Simulation summary

Formula; Space group; Method; Remark; ΔEf [eV per atom]
potassium manganese antimonide (KMnSb); #129; r2SCAN+rVV10; -; -0.54
Cd3SnP2S2; Pmc21; r2SCAN+rVV10; -; -0.47
intermetallic ScCu₂Ga; #194; DFT-r2SCAN; -; -0.40
V5CrGe2; P-4m2; DFT-r2SCAN; -; -0.34
NaInTe2; I4/mcm; SCAN; -; -0.68
potassium titanium oxide (K₆Ti₂O₇); #14; DFT-HSE06; -; -2.28
Dy₆MgSc₂HfS₁₄; #6; r2SCAN+rVV10; -; -2.25
intermetallic Ni₃Pt₄Cu; #123; optB88-vdW; doubtful: it includes the strain energy of another functional's geometry; -0.09